Computed values

Y5Si3H (P63/mcm)
functional: r2SCAN meta-GGA
formation energy relative to the convex hull: 6 meV/atom
E$_{coh}$ per atom: 4.90 eV atom⁻¹
density of states at the Fermi level: 0.47 per eV per atom
unrenormalised electronic heat capacity coefficient: 9.99 mJ/(mol K²)
density ρ: 4.52 g cm⁻³

Al$_{3}$AgCu$_{4}$ (Pmma)
functional: r2SCAN meta-GGA
formation energy relative to the convex hull: 45 meV/atom
E$_{coh}$ per atom: 3.81 eV atom⁻¹
density of states at the Fermi level: 0.22 per eV per atom
unrenormalised electronic heat capacity coefficient: 4.16 mJ/(mol K²)
density ρ: 6.92 g cm⁻³

NbTiMg (P4/nmm)
functional: r2SCAN meta-GGA
formation energy relative to the convex hull: 53 meV/atom
E$_{coh}$ per atom: 4.22 eV atom⁻¹
density of states at the Fermi level: 0.85 per eV per atom
unrenormalised electronic heat capacity coefficient: 6.00 mJ/(mol K²)
density ρ: 4.75 g cm⁻³

Ni$_{8}$LaP$_{2}$ (C2/m)
functional: r2SCAN meta-GGA
formation energy relative to the convex hull: 30 meV/atom
E$_{coh}$ per atom: 4.85 eV atom⁻¹
density of states at the Fermi level: 0.59 per eV per atom
unrenormalised electronic heat capacity coefficient: 15.3 mJ/(mol K²)
density ρ: 8.10 g cm⁻³